r2SCAN predicts that orthorhombic Cs3CaInSn3 (Pnma) has a net moment of 0.00 μB/atom.

HSE06 predicts that trigonal SnGe2STe2 (P-3m1) has a density of states within about 0.2 eV of the Fermi level of 0.010 states/eV per atom.

r2SCAN with HSE06 band edges predicts that interstitial O (O_i) in triclinic Nb2MoO8 (P1) has a zero phonon line (hole capture at charge -2) of 1.65 eV, a relaxation energy (hole capture at charge -2) of 0.90 eV, a classical barrier to nonradiative capture (hole capture at charge -2) of 0.16 eV and an emission peak if radiative (hole capture at charge -2) of 0.75 eV.

r2SCAN+rVV10 predicts that tetragonal NbOBr3 (niobium oxytribromide) (P-42_1m) has a bulk over shear modulus of 1.61, a longitudinal sound speed of 2.71 km/s, a transverse sound speed of 1.58 km/s, a mean sound speed of 1.75 km/s, a Debye temperature of 176 K and a minimum lattice thermal conductivity of 0.37 W/(m K).

LDA gives monoclinic NaGaAs (C2/m) (remark: doubtful: it includes the strain energy of another functional's geometry) an energy of formation of -0.38 eV/atom.

r2SCAN predicts that rhombohedral Ba6SnNb4O18 (R-3m) has an electrons per atom (filled shells, Ba 5p) of 5.9, a band centre from the valence band top (filled shells, Ba 5p) of -10.20 eV, an electrons per atom (filled shells, Sn 5s) of 0.6, a band centre from the valence band top (filled shells, Sn 5s) of -6.53 eV, an electrons per atom (filled shells, Sn 5p) of 0.9 and a band centre from the valence band top (filled shells, Sn 5p) of -3.87 eV.

r2SCAN+rVV10 predicts that orthorhombic HgTa2O6(010) (Pbcn) has a surface ionization energy of 8.35 eV.

r2SCAN gives tetragonal Ca3Pt2(310) (P4/mbm) a surface energy of 0.87 J/m2.

r2SCAN predicts that orthorhombic Hf3Zr2Mn (Cmmm) has a plasma frequency of 3.24 eV, a rms Fermi velocity of 3.93 ×10⁵ m/s, a resistivity times mean free path of 19.7 ×10⁻¹⁶ Ω m², a lowest plasma frequency of 2.62 eV, a highest plasma frequency of 3.83 eV and a resistivity times mean free path along best axis of 14.9 ×10⁻¹⁶ Ω m².

r2SCAN gives monoclinic PtRhO4 (P2/m) a bulk modulus of 230 GPa.

r2SCAN gives orthorhombic RbLiThO3 (Cmcm) a mean electron mass of 0.53 m_e.

r2SCAN gives Ta6CN (P-31c) an energy of formation of -0.55 eV/atom.

r2SCAN+rVV10 predicts that monoclinic GdRhCl6 (C2) has a net moment of 0.88 μB/atom.

r2SCAN predicts that a chemically disordered alloy of (Lu0.25Bi0.75)2Sn2O7 (Fd-3m) (remark: The cell didn't keep the structure that is given, since the atoms of one kind of site moved 0.31 Å together, so its values are those of a distorted form) has a mixing energy of -12.1 meV/atom, an interaction parameter of -0.356 eV per shared site, a density of 8.33 g/cm³ and a volume above Vegard's law of 2.1 %.

r2SCAN predicts that tetragonal Ca2Ni3AlSi4 (P-4m2) has a resistivity times mean free path along worst axis of 21.0 ×10⁻¹⁶ Ω m².

r2SCAN gives orthorhombic SnSi3O8 (Immm) a net moment of 0.00 μB/atom.

r2SCAN predicts that monoclinic La8CoCu2 (C2/m) has a bulk modulus of 34 GPa.

r2SCAN gives trigonal Mn2CoSi3 (P3) (remark: the magnetic order is undecided) a largest atomic moment of 2.31 μB, a magnetisation of 0.69 T, a size of the spin polarisation at Fermi level of 61 % and a lead of parallel spins over the best other order of 0.0 meV per magnetic atom.

r2SCAN+U and HSE06 predicts that orthorhombic Cr3BO6 (Pnma) has a highest polar longitudinal frequency of 1110 cm-1.

r2SCAN+rVV10 gives rhombohedral La8As3Te4S (R-3m) a field gradient Vzz (As) of -0.81 ×10²¹ V/m², a field gradient's asymmetry (As) of 0.96, a quadrupole coupling size (As) of 6.09 MHz, a highest NQR line (As) of 3.48 MHz, a field gradient Vzz (S) of 0.27 ×10²¹ V/m² and a field gradient's asymmetry (S) of 0.00.

r2SCAN gives RhIrZnGe (F-43m) a states at the Fermi level per eV per atom of its element (Rh 4d) of 0.68, a states at the Fermi level per eV per atom of its element (Ir 5d) of 0.51, a states at the Fermi level per eV per atom of its element (Zn 3d) of 0.009, a states at the Fermi level per eV per atom of its element (Ge 4s) of 0.13 and a states at the Fermi level per eV per atom of its element (Ge 4p) of 0.21.

r2SCAN+rVV10 gives Ba2NiSbN (P4/mmm) an electrons per atom (filled shells, Sb 5p) of 4.4, a band centre from the Fermi level (filled shells, Sb 5p) of -1.77 eV, an electrons per atom (filled shells, N 2p) of 4.4 and a band centre from the Fermi level (filled shells, N 2p) of -3.71 eV.

r2SCAN predicts that MgGe2O5 (P-1) (remark: without LO-TO splitting) has a top optical phonon of 858 cm-1.

HSE06 gives hexagonal LaSc3 (P-6m2) a lowest optical phonon at the zone centre (negative if imaginary) of 60.08 cm⁻¹.

PBEsol gives tetragonal Tl5CuO2Te (P4/mmm) a density of states within about 0.2 eV of the Fermi level of 0.306 states/eV per atom.

r2SCAN gives orthorhombic inverse perovskite Ca3GeO (Pnma) (remark: without LO-TO splitting) a top optical phonon of 428 cm-1.

r2SCAN+rVV10 predicts that a monoclinic Pt3Si(110)/monoclinic ZrO2(110) junction (remark: this method failed a lab check: work of separation) has a work of separation of 1.71 J/m².

PET-OMat-S (machine-learned potential) predicts that trigonal VTaP2 (P-3m1) has a lowest optical phonon at the zone centre (negative if imaginary) of 180.5 cm⁻¹.

r2SCAN gives triclinic ScAu8Ga2(100) (P-1) (9.9 Å thick) a work function of 4.78 eV.

PBEsol predicts that P substituting for O (3-fold site) in Mg2BiAsO6 (Cmcm) (8.33% P) (remark: doubtful: the k-mesh, or the interpolation on it, may be too coarse) has a net spin moment of the cell of 0.500 μB and a largest spin moment on one atom of 0.189 μB.

rVV10 predicts that α-NSe (at 1 GPa) has a lowest optical phonon at the zone centre (negative if imaginary) of 42.73 cm⁻¹.

HSE06 predicts that electrons trapped by the film itself in glassy Ge20As30Se50 (at.%) (⟨…⟩ over sites) (remark: this method missed its lab check; a learned potential made the glass) has an effective correlation energy U (charge -1) of -0.12 eV.